Computed values

[HSE06 with spin-orbit coupling] orthorhombic CaBiO₂Br in Cmcm: excess of the least direct gap over the band gap with spin-orbit coupling in HSE06 = 0.23 eV